- orthorhombic barium difluoride: PBE unit cell volume 222.9 Å³, number of formula units Z 4
- Mn2Al5 [P4/mbm]: r2SCAN unit cell volume (14 atoms) 209.7 Å³
- Co2NiSi [F-43m, cubic]: r2SCAN unit cell volume 172.2 Å³, number of atoms in the cell 16
- Ho2NiSb2 [P-4m2, tetragonal]: r2SCAN unit cell volume (5 atoms) 121.3 Å³, volume per atom 24.27 Å³
- dihafnium sulfide [P6_3/mmc, hexagonal]: r2SCAN+D4 unit cell volume 114.1 Å³, number of atoms in the cell 6
- potassium astatide [Fm-3m, cubic]: r2SCAN+rVV10 unit cell volume (Z = 4) 370.2 Å³
- SrAgInSn2 [I-4m2, tetragonal]: r2SCAN unit cell volume (Z = 2) 280.7 Å³
- Mg8S6TeSe [I-42m, tetragonal]: LDA unit cell volume 765.9 Å³, number of atoms in the cell 32